Simulation summary

Within r2SCAN + SOC, Ba5Au2O8 (space group I4/mmm) is found to have a S_undoped(900 K) with DOS scattering of -928 uV/K. Within HSE06 + SOC, CuHg2AlTe4 (space group Pmn21) is found to have a S_undoped(600 K) with DOS scattering of -681 uV/K and a S_undoped(900 K) with DOS scattering of -456 uV/K. Within r2SCAN + SOC, Ba2Ca2P2O (space group I4/mmm) (remark: The undoped crystal's own electrons and holes change the coefficient by 10 μV/K or more up to 10¹⁸ per cm³ at 900 K, and the second set's often at heavier doping and lower temperature too. Those values hang on the gap, and on giving electrons and holes the same relaxation time. r2SCAN usually makes a gap too narrow. HSE06 gives these bands a gap of 1.09 eV) is found to have a S_undoped(600 K) with DOS scattering of -391 uV/K and a S_undoped(900 K) with DOS scattering of -327 uV/K. Ga2Se5 (space group I4/m) was studied in r2SCAN + SOC, where its S_undoped(900 K) with DOS scattering equals -755 uV/K. MgP2 (space group Cmce) was studied in HSE06 + SOC, where its S_undoped(900 K) with DOS scattering equals -687 uV/K. Within r2SCAN + SOC, Ag2Se (space group P212121) (remark: The undoped crystal's own electrons and holes change the coefficient by 10 μV/K or more up to 10²⁰ per cm³ at 300 K, up to 10²⁰ at 600 K and up to 10²¹ at 900 K, and the second set's often at heavier doping and lower temperature too. Those values, of which some even have their sign reversed, hang on the overlap, and on giving electrons and holes the same relaxation time. r2SCAN can close a real gap. HSE06 gives these bands no gap) is found to have a S_undoped(300 K) with DOS scattering of -110 uV/K, a S_undoped(600 K) with DOS scattering of -87 uV/K and a S_undoped(900 K) with DOS scattering of -73 uV/K. Within r2SCAN + SOC, ThSiSe (space group I4/mmm) (remark: The undoped crystal's own electrons and holes change the coefficient by 10 μV/K or more up to 10²⁰ per cm³ at 300 K, up to 10²¹ at 600 K and up to 10²¹ at 900 K, and the second set's often at heavier doping and lower temperature too. Those values hang on the overlap, and on giving electrons and holes the same relaxation time. r2SCAN can close a real gap. HSE06 gives these bands no gap) is found to have a S_undoped(600 K) with DOS scattering of 28 uV/K and a S_undoped(900 K) with DOS scattering of 26 uV/K. PbHfS3 (space group Pnma) was studied in r2SCAN + SOC, where its S_undoped(900 K) with DOS scattering equals -255 uV/K. D022 TaAl3 was studied in HSE06 + SOC, where its S_undoped(300 K) with DOS scattering equals -69 uV/K, its S_undoped(600 K) with DOS scattering equals -70 uV/K and its S_undoped(900 K) with DOS scattering equals -65 uV/K. Within r2SCAN + SOC, 2H-AgInO2 (remark: The undoped crystal's own electrons and holes change the coefficient by 10 μV/K or more up to 10¹⁸ per cm³ at 600 K and up to 10¹⁹ at 900 K, and the second set's often at heavier doping and lower temperature too. Those values, of which some even have their sign reversed, hang on the gap, and on giving electrons and holes the same relaxation time. r2SCAN usually makes a gap too narrow. HSE06 gives these bands a gap of 1.64 eV) is found to have a S_undoped(600 K) with DOS scattering of -562 uV/K and a S_undoped(900 K) with DOS scattering of -368 uV/K. Ba2SrBi2 (space group Cmc21) was studied in r2SCAN + SOC (remark: The undoped crystal's own electrons and holes change the coefficient by 10 μV/K or more up to 10¹⁹ per cm³ at 900 K, and the second set's often at heavier doping and lower temperature too. Those values hang on the gap, and on giving electrons and holes the same relaxation time. r2SCAN usually makes a gap too narrow. HSE06 gives these bands a gap of 0.88 eV), where its S_undoped(600 K) with DOS scattering equals -548 uV/K and its S_undoped(900 K) with DOS scattering equals -398 uV/K. Within r2SCAN + SOC, Sr3LaP3 (space group P213) is found to have a S_undoped(900 K) with DOS scattering of 747 uV/K.